Simulation summary

| formula | symmetry | functional | result |
|---|---|---|---|
| RbFeTaSe$_{3}$ | P2$_{1}$/m, No. 11 | DFT-r2SCAN | per-atom electron population of the occupied Rb(4p) states 6.0; centre of gravity of the occupied Rb 4p states with respect to the top of the valence band -12.24 eV; per-atom electron population of the occupied Fe(3d) states 6.7; centre of gravity of the occupied Fe 3d states with respect to the top of the valence band -2.77 eV; per-atom electron population of the occupied Ta(5d) states 3.9; centre of gravity of the occupied Ta 5d states with respect to the top of the valence band -3.35 eV |
| RbNa6BiO6 | R-3m | DFT-r2SCAN | per-atom electron population of the occupied O(2p) states 5.2; centre of gravity of the occupied O 2p states with respect to the top of the valence band -0.96 eV |
| Sc$_{8}$IrAl$_{2}$ | Immm, No. 71 | DFT-r2SCAN | per-atom electron population of the occupied Sc(3d) states 1.9; mean energy of the filled scandium 3d states measured from the Fermi level -1.48 eV; per-atom electron population of the occupied Ir(5d) states 8.0; mean energy of the filled iridium 5d states measured from the Fermi level -3.35 eV; per-atom electron population of the occupied Al(3p) states 2.9; mean energy of the filled aluminum 3p states measured from the Fermi level -1.94 eV |
| PrZnSbO | P4/nmm, No. 129 | DFT-r2SCAN | per-atom electron population of the occupied Pr(5d) states 1.4; centre of gravity of the occupied Pr 5d states with respect to the top of the valence band -4.49 eV; per-atom electron population of the occupied Zn(3d) states 10; centre of gravity of the occupied Zn 3d states with respect to the top of the valence band -7.80 eV; per-atom electron population of the occupied Sb(5s) states 1.7; centre of gravity of the occupied Sb 5s states with respect to the top of the valence band -9.55 eV |